Computed values

At the r²SCAN level, Rh₁₀BP₄ [#166] shows a distance between the nearest rhodium and boron atoms of 2.16 Å and a distance between the nearest rhodium and phosphorus atoms of 2.30 Å.
According to HSE06+D3, GaClF₂ [#12] has a calculated smallest direct gap of 5.55 eV, a calculated Eg (with SOC) of 5.55 eV, a mass density of 3.67 g cm⁻³ and an E_hull (compound itself excluded from the hull) of 49 meV/atom.
At the r2SCAN+rVV10, against HSE06's band edges level, Oᵢ in Ag₂CdSnSe₂S₂ [#5] shows a depth of the donor charge transition level from the CBM of 0.77 eV and a distance of the deepest charge transition level from the closer band edge of 0.24 eV.
At the r²SCAN level, Sr₂GdSbO₆ [#14] (at T = 300 K) shows a cubic anharmonic force as a percentage of the harmonic force at classical thermal displacements of 14, a four-phonon share of heat-carrying phonon scattering in per cent of 10 and a coherences' conductivity κC as a percentage of total lattice thermal conductivity of 12.
According to PBEsol, MgLaCoAl₂ [#123] has a bulk modulus B of 79 GPa.
According to r²SCAN, RhPd₅ [#123] has a lowest Γ-point phonon frequency excluding acoustic modes (imaginary reported as negative) of 68.43 cm-1.
According to r²SCAN, the HfNi₂Ga/AlGaN₂(0001) interface has an areal energy density of the interface of 0.78 J m-2.
According to r2SCAN+rVV10, the (001) face of YSb₃S₆ [#11] has a surface energy γ of 0.27 J m-2.
At the r²SCAN level, ZrGeSb [#129] shows an average linear CTE at 1000 K of 11.5 ×10⁻⁶ K⁻¹ and an average linear CTE at 1300 K of 11.6 ×10⁻⁶ K⁻¹.
At the r²SCAN level, AlB2-type manganese diboride (at T = 600 K) (remark: metallic, and in good metals electrons carry most of the heat; by PBEsol, their part is 27 W/(m K) at 300 K; the lattice part leaves out scattering by electrons, so may be too high) shows a lattice thermal conductivity (kL) of 31 W/m·K, a kL (no isotope scattering) of 34 W/m·K, a lattice thermal conductivity at a crystallite size of 100 nm of 20 W/m·K, a phonon thermal diffusivity Dph of 6.8 mm²/s, a CV of 4.60 MJ/(m³ K) and an anharmonic phonon linewidth as a percentage of phonon frequency (weighted by heat capacity) of 1.2.
At the r2SCAN+rVV10 level, ordered Sn₀.₅Ge₀.₅Cl₂ [#12] shows a hole mass 5° off the c-axis of 1.5 m_e, a b-axis hole effective mass of 1.9 m_e and a m* of holes at 5° from the normal to (100) of 3.6 m_e.
According to PBEsol, ordered MgMnS₁.₅Te₀.₅ [#6] has a magnetic moment per atom of 0.00 μB per atom.
According to r2SCAN+rVV10, C₁₁H₈O₃ [#2] has an effective mass of electrons of 3.90 m_e.
According to r²SCAN, BaSrAu2 [Amm2] has a calculated band gap of 0.00 eV.
At the r2SCAN+rVV10 level, Na₂CeYTe₄ [#10] shows a distance between the nearest yttrium and tellurium atoms of 3.10 Å, a distance between the nearest cerium and tellurium atoms of 3.18 Å and a distance between the nearest sodium and tellurium atoms of 3.19 Å.
According to r²SCAN, Sr3Au11 [Immm] has a mass density of 12.93 g cm⁻³, an E_hull (compound itself excluded from the hull) of 10 meV/atom, a cohesive energy (E_coh) of 3.61 eV atom⁻¹ and a density of states at the Fermi level of 0.23 per eV per atom.